First-principles data

| Crystal | Space group | Theory | Magnetic anisotropy constant K (r²SCAN, self-consistent) [MJ/m³] | MAE per magnetic atom (r2SCAN, self-consistent) [meV] |
|---|---|---|---|---|
| MnIrP | Pnma | r²SCAN with spin-orbit coupling, self-consistent | 0.51 | 0.132 |
| BaMnPb | P4/nmm | r²SCAN with spin-orbit coupling, self-consistent | 1.95 | 1.178 |